Calculated properties

## Sb₃SBr₇ [#8], recoil-free γ-ray resonance absorption by antimony-121
r²SCAN+rVV10 results
average isomer shift relative to InSb: -8.25 mm/s

## SrSb₆S₈I₄ [#2], recoil-free γ-ray resonance absorption by antimony-121
r²SCAN+rVV10 results
average isomer shift relative to InSb: -5.41 mm/s

## Ca3AuSb2 [Pnma], 121Sb Mössbauer spectrum
r²SCAN+rVV10 results
average isomer shift relative to InSb: 1.33 mm/s

## BaPdAuSb2 [P21/m], 121Sb Mössbauer spectrum
r²SCAN+rVV10 results
average isomer shift relative to InSb: -0.12 mm/s

## ZrTiSbAs [#187], recoil-free γ-ray resonance absorption by antimony-121
r2SCAN meta-GGA results
average isomer shift relative to InSb: 1.23 mm/s

## Sc₅ZrSb₆ [#12], recoil-free γ-ray resonance absorption by antimony-121
r²SCAN+rVV10 results
average isomer shift relative to InSb: 1.38 mm/s